DFT results

Si1−xGex (x = 0.25)/Si1−xGex (x = 0.59375) on a (001) Si0.25Ge0.75 substrate | HSE06+SOC | electron barrier from the first layer into the second: 0.329 eV | hole barrier from the first layer into the second: -0.173 eV | calculated first layer's gap: 0.704 eV | calculated second layer's gap: 0.860 eV
triclinic K3In(IO3)6 (P-1, triclinic) | r²SCAN+SOC | valence spin splitting: 0.00 meV | valence spin splitting coefficient α: 0.00 eV Å | conduction spin splitting: 0.00 meV | conduction spin splitting coefficient α: 0.00 eV Å
AgInSe2(101) (I-42d)/RbNdS2(0001) (R-3m) | r²SCAN+rVV10 with HSE06 band edges (remark: 4f levels left out) | valence offset (film less substrate): -0.923 eV | conduction offset (film less substrate): -3.12 eV
BaScSnF (P4/nmm) | DFT-LDA | volume: 25.6 Å³/atom
monoclinic BaPd(NO2)4·H2O (P21/c, monoclinic) | r²SCAN+SOC | valence spin splitting: 0.00 meV | valence spin splitting coefficient α: 0.00 eV Å | conduction spin splitting: 0.00 meV | conduction spin splitting coefficient α: 0.00 eV Å
tetragonal InAlMoO6 (P42nm, tetragonal), 600 K | r²SCAN | cubic forces at classical thermal displacements percent of harmonic: 19 | four phonon percent of heat carrying phonons scattering: 8 | tunnelling percent of conductivity: 24
orthorhombic Lu2InSi2 (Pbam, orthorhombic) | r²SCAN | density: 8.45 g/cm³ | cohesive energy: 4.72 eV/atom | states at Fermi level: 0.30 per eV per atom
tetragonal CaGa2Se4 (I422, tetragonal), N_{Se} | r²SCAN+rVV10 with HSE06 band edges | emission width at 300 K (electron capture at charge 0): 0.41 eV
orthorhombic BaCuInSn2 (Imm2, orthorhombic) | r²SCAN | nearest neighbours (Cu–Sn): 2.63 Å | nearest neighbours (Cu–In): 2.71 Å | nearest neighbours (Ba–Sn): 3.58 Å
Zn(0001) on TaSi2(0001) (C40 structure) | r²SCAN+rVV10 | work of separation: 2.26 J/m² | work of adhesion (at most twice the metal's surface energy): 1.15 J/m² | contact angle: 0 degrees | spacing: 2.09 Å
tetragonal LaAgTe (P4/nmm, tetragonal), uniaxial [100] strain of -1.5% | r²SCAN | lattice constant c: 8.996 Å | density: 6.996 g/cm³ | mean distance to the nearest neighbour: 3.206 Å | shortest distance from La to its first shell of neighbours: 3.238 Å | longest distance from La to its first shell of neighbours: 3.352 Å | mean transverse strain: 0.578 %
double perovskite Ba2YSbO6 (Fm-3m, cubic), In_{Y}, site fraction 1/4 | r²SCAN | substitution energy: 5.55 eV
orthorhombic SrAlB3O7 (Cmme, orthorhombic), 300 K | r²SCAN | lattice thermal conductivity within one 100 nm grain (a): 8.1 W/(m K) | lattice thermal conductivity within one 100 nm grain (b): 7.4 W/(m K) | lattice thermal conductivity within one 100 nm grain (c): 7.3 W/(m K)
film of LaPd3(100) (Pm-3m) on NbB(010) (Cmcm), fit 2 | r²SCAN+rVV10 | work of separation: 4.50 J/m² | shortest distance across: 2.45 Å | contact potential: 0.714 eV
orthorhombic Mg2Pd3Zn2 (Cmmm, orthorhombic) | r²SCAN | permittivity at 633 nm (ε1): -12 | permittivity at 633 nm (ε2): 11
Sc2Pt2In (P4/mbm), (100) surface, ending in half a plane of In over Pt | r²SCAN | surface energy: 1.46 J/m2